First-principles data

* trigonal mercury beryllium telluride (Hg2BeTe3) in P-3m1: LAK unit cell volume (6 atoms) 164.3 Å³
* CsCuZnSe2 in Cmme: PBEsol unit cell volume 527.9 Å³, number of formula units Z 4
* CaMn2O6 in C2/m: r2SCAN+U unit cell volume (Z = 2) 211.9 Å³
* In3Se2S2 in P-1: PBEsol unit cell volume (7 atoms) 163.6 Å³